* monoclinic TaRh [P2/m]: r2SCAN shortest distance between two atoms 2.730 Å